DFT results

formula	symmetry	system	method	Γ$_{4ph}$/Γ$_{total}$ of heat-carrying phonons at 300 K (r2SCAN, BTE) [%]	phonon mean free path at which the normalized cumulative κ$_L$ reaches 0.5 (BTE with r2SCAN, T = 300 K) [nm]
VZrCr$_2$O$_6$	R3	temperature: 300	r2SCAN meta-GGA	2.2	94.6
AuY$_4$Te$_3$	Pm$\bar{3}$m	temperature: 300	r²SCAN+rVV10	20.9	15.2